DFT results

We ran r2SCAN+rVV10 on P4/nmm LaOF(001) on Fm-3m Pt(100) (remark: an idealized interface; this method failed its lab check) and found that its inverse interface capacitance with frozen ions is -1.0 m²/F and its added equivalent oxide thickness with frozen ions is -0.3 Å.
We ran r2SCAN+rVV10 on a tetragonal LaOF(101)/tetragonal WSi₂(110) junction (remark: an idealized interface; this method failed its lab check) and found that its inverse interface capacitance with frozen ions is -1.5 m²/F and its added equivalent oxide thickness with frozen ions is -0.5 Å.